crystal, symmetry, functional, volume of the unit cell [Å³], number of formula units Z
Zr4IrGa, I422, PET-OMAD-S (machine-learned potential), 233.0, 2